Computed values

La₃Pd₄ [R3̄, rhombohedral] (spin-orbit: if heavy) was studied in anisotropic Eliashberg theory in r²SCAN, where its superconducting temperature by anisotropic Eliashberg theory in r2SCAN, with any correction for spin-orbit coupling equals 0.6 K.

LaPd₂Ga₃ [P6/mmm, hexagonal] was studied in anisotropic Eliashberg theory in r²SCAN, where its superconducting temperature by anisotropic Eliashberg theory in r2SCAN, with any correction for spin-orbit coupling equals 1.6 K.